crystal  symmetry  functional  remark  total magnetic moment per formula unit [μB]
MnHg3Ag8Ge4O16  Imm2, no. 44  HSEsol  -  5.00
FeHo2BaS5  I4/mcm, no. 140  r²SCAN  4f moments left out; the magnetic order is undecided  4.00
SnK4Se4  P-421c, no. 114  GGA-PBE  -  0.00
RuCo2Pt3Ni2  P4mm  RPBE  another spin order may be lower  4.24
Sn2Co2Au  Pmma, no. 51  mBEEF  doubtful: the cells may be in different spin or electronic states, so their differences needn't come from the stated change; another spin order may be lower  1.18
Pd4Fe3Mn  I4/mmm, no. 139  WC  another spin order may be lower  14.20
ReWS4  P-6m2, no. 187  rev-vdW-DF2  -  0.38
Re2PrB2  Fddd, no. 70  r²SCAN  4f moments left out  0.00